lautite (CuAsS)
functional: r2SCAN+rVV10
elongation ratio of the Wulff shape: 1.01
degree of flatness of the equilibrium particle shape: 1.097
fractional area of the dominant set of symmetry-equivalent faces on the Wulff polyhedron: 22 %
weighted surface energy of the Wulff shape: 0.63 J/m²
formation energy at a particle size of 5 nm: -0.141 eV atom⁻¹
particle sphericity from the Wulff construction: 0.95

MgGeAs2 in I-42d, no. 122
functional: r2SCAN+rVV10
elongation ratio of the Wulff shape: 1
degree of flatness of the equilibrium particle shape: 1.03
fractional area of the dominant set of symmetry-equivalent faces on the Wulff polyhedron: 44 %
weighted surface energy of the Wulff shape: 0.82 J/m²
formation energy at a particle size of 5 nm: -0.187 eV atom⁻¹
particle sphericity from the Wulff construction: 0.94

orthorhombic perovskite LaGaO3
functional: r2SCAN
elongation ratio of the Wulff shape: 1.031
degree of flatness of the equilibrium particle shape: 1.07
fractional area of the dominant set of symmetry-equivalent faces on the Wulff polyhedron: 49 %
weighted surface energy of the Wulff shape: 1.30 J/m²
formation energy at a particle size of 5 nm: -2.844 eV atom⁻¹
particle sphericity from the Wulff construction: 0.95

Nb4AlC2 in Cmcm, no. 63
functional: r2SCAN+rVV10
elongation ratio of the Wulff shape: 1
degree of flatness of the equilibrium particle shape: 1.053
fractional area of the dominant set of symmetry-equivalent faces on the Wulff polyhedron: 37 %
weighted surface energy of the Wulff shape: 2.68 J/m²
formation energy at a particle size of 5 nm: -0.259 eV atom⁻¹
particle sphericity from the Wulff construction: 0.93

In4W6N9 in P-62m, no. 189
functional: r2SCAN+rVV10
elongation ratio of the Wulff shape: 1
degree of flatness of the equilibrium particle shape: 6.11
fractional area of the dominant set of symmetry-equivalent faces on the Wulff polyhedron: 76 %
weighted surface energy of the Wulff shape: 0.63 J/m²
formation energy at a particle size of 5 nm: -0.272 eV atom⁻¹

Fe6CoSi in P4/mmm, no. 123
functional: r2SCAN+rVV10
elongation ratio of the Wulff shape: 1
degree of flatness of the equilibrium particle shape: 1.016
weighted surface energy of the Wulff shape: 2.77 J/m²
formation energy at a particle size of 5 nm: 0.084 eV atom⁻¹
particle sphericity from the Wulff construction: 0.97